Task: estimate the r²SCAN result for K8SnSb4 in Fd-3m (temperature: 300).
Answer: largest eigenvalue of κ_lat (r2SCAN, phonon BTE, T = 300 K) 0.78 W/m·K, isotopically pure average lattice thermal conductivity at 300 K (r2SCAN, BTE) 0.78 W/m·K, 4ph scattering rate Γ_4ph normalised by the total rate for heat-carrying modes at 300 K (BTE with r2SCAN force constants) 8.0 %, MFP below which phonons contribute 50% of κ_lat at 300 K (r²SCAN, BTE) 24.5 nm, lattice thermal conductivity κ_a at 300 K from r2SCAN BTE calculations 0.78 W/m·K and κ_ph(300 K) parallel to b from the Peierls–Boltzmann equation at the r²SCAN level 0.78 W/m·K